Computed values

crystal & space group & method & remark & result \\
\hline
Ga3As2N5 & I-4m2 & PET-OMat-S (machine-learned potential) & - & volume of the conventional unit cell 268.8 Å³; number of formula units Z 2; volume per atom 13.44 Å³ \\
Ti$_2$V$_2$Si$_3$Pd & No. 47 & PET-OMAD-S (machine-learned potential) & doubtful: it relaxed to a cell whose proportions differ from the given one's by over 8% & volume of the conventional unit cell (Z = 1) 107.7 Å³ \\